formula & symmetry & case & functional & remark & result \\
\hline
Mg2FeRh4Sn & P4/mmm & - & r2SCAN + SOC & - & magnetocrystalline anisotropy constant -0.28 MJ/m³; E_MAE -0.20 meV per magnetic atom; net spin magnetization 0.46 T \\
Hf2Ga & I4/mcm & - & DFT-r2SCAN & - & bulk modulus K 125 GPa \\
Mg3Zn2O5 & R-3m & - & DFT-PBEsol & - & lowest optical phonon frequency at Γ (imaginary shown as negative) 91.58 cm⁻¹; average electronic part of the relative permittivity 3.841; directionally averaged lattice thermal conductivity κL at 300 K 9.638 W/m·K; phonon thermal conductivity perpendicular to the c-axis at 300 K 11.27 W/m·K; c-axis component of the lattice thermal conductivity tensor at 300 K 6.373 W/m·K; directionally averaged lattice thermal conductivity at 300 K without isotope scattering 9.885 W/m·K \\
RuNi5Si6 & Pmm2 & - & HSE12s+SOC & - & DOS near EF (about ±0.4 eV) 0.192 states/eV per atom \\
amorphous GaZnMgOx (Ga:Zn:Mg = 46:32:22) & - & - & r2SCAN+rVV10 & a learned potential made the glass & mass per unit volume 4.806 g/cm3; E 99.359 GPa; mean coordination of the cations 4.351; mean bond length 1.943 Å; formation energy per atom -2.052 eV atom⁻¹ \\
BaYFe2O5 & P4/mmm & - & r2SCAN+U & - & ΔHf -2.6 eV atom⁻¹ \\
Sr2FeO3Br & P4/nmm & Sr 3d core level, reference: strontium, in space group 225 & DFT-r2SCAN & - & binding energy relative to the valence band maximum 132.12 eV; core-level shift -2.08 eV; core-level binding energy shift due to initial-state effects -3.57 eV; final-state part of the XPS binding energy shift 1.49 eV \\
MgLu3Rh3Cu2 & Amm2 & -1.6% biaxial strain in the (001) plane & DFT-r2SCAN & - & first-shell Rh bond distance (max.) 2.891 Å; strain perpendicular to the (001) plane 1.817 % \\